Calculated properties

## sodium lanthanum uranium sulfide Na3La2US6 (space group No. 12)
r2SCAN meta-GGA results
number of electrons in occupied 3p states per S atom: 4.8
occupied S 3p band centre relative to the VBM: -3.52 eV

## lanthanum orthoantimonate (space group No. 88)
r2SCAN meta-GGA results
number of electrons in occupied 5d states per La atom: 1.1
occupied La 5d band centre relative to the VBM: -2.26 eV
number of electrons in occupied 4f states per La atom: 0.2
occupied La 4f band centre relative to the VBM: -1.36 eV
number of electrons in occupied 5s states per Sb atom: 0.7
occupied Sb 5s band centre relative to the VBM: -6.73 eV

## iron(III) hydrogen pyrophosphate (space group No. 14)
r2SCAN+U results
number of electrons in occupied 2p states per O atom: 5.1
occupied O 2p band centre relative to the VBM: -3.05 eV

## Sr-Mg-Zn compound SrMg8Zn4 (space group No. 139)
r2SCAN meta-GGA results
number of electrons in occupied 3d states per Zn atom: 10
mean energy of the filled zinc 3d states measured from the Fermi level: -7.47 eV

## Li2P2Se6 (space group No. 12)
r2SCAN meta-GGA results
number of electrons in occupied 3p states per P atom: 3.0
number of electrons in occupied 4p states per Se atom: 4.5
occupied Se 4p band centre relative to the VBM: -2.40 eV

## C6H5Cu2N5 (space group No. 14)
r2SCAN+rVV10 results
number of electrons in occupied 1s states per H atom: 0.5
occupied H 1s band centre relative to the VBM: -7.58 eV

## Pt-Ga compound PtGa5 (space group No. 140)
r2SCAN meta-GGA results
number of electrons in occupied 5d states per Pt atom: 8.8
mean energy of the filled platinum 5d states measured from the Fermi level: -4.69 eV
number of electrons in occupied 4s states per Ga atom: 1.1
mean energy of the filled gallium 4s states measured from the Fermi level: -6.31 eV
number of electrons in occupied 4p states per Ga atom: 2.0
mean energy of the filled gallium 4p states measured from the Fermi level: -4.39 eV

## Y-Sc-Al compound Y6ScAl2 (space group No. 12)
r2SCAN meta-GGA results
number of electrons in occupied 4d states per Y atom: 2.1
mean energy of the filled yttrium 4d states measured from the Fermi level: -1.13 eV
number of electrons in occupied 3d states per Sc atom: 1.7
mean energy of the filled scandium 3d states measured from the Fermi level: -1.14 eV
number of electrons in occupied 3p states per Al atom: 2.4
mean energy of the filled aluminum 3p states measured from the Fermi level: -1.83 eV